DFT results

* WMo2Te6 (#156): r2SCAN+rVV10 density 7.93 g/cm³
* In3AsS6 (#8): r2SCAN+rVV10 density 4.44 g/cm³, energy above competing phases 36 meV/atom, cohesive energy 3.53 eV/atom
* (NO2)AsF6 (#12): r2SCAN+rVV10 density 3.26 g/cm³
* Mg2Zn2Ta2O9 (#165): r2SCAN density 7.01 g/cm³, energy above competing phases 28 meV/atom, cohesive energy 5.89 eV/atom
* In7Ga8Al16WO48 (#5): r2SCAN density 4.93 g/cm³, energy above competing phases 133 meV/atom, cohesive energy 5.53 eV/atom
* BiNbO4 (Pnna): r2SCAN density 7.24 g/cm³, energy above competing phases -38 meV/atom, cohesive energy 5.65 eV/atom; vs expt.: BiNbO4 (phase not stated): density = 7.297 g/cm³ (from XRD lattice parameters)
* glassy FeCoHfB (atomic ratio Fe:Co:Hf:B = 46:13:10:31): r2SCAN (remark: a learned potential made the glass) density 8.59 g/cm³
* Al2B24C (#34): r2SCAN density 2.69 g/cm³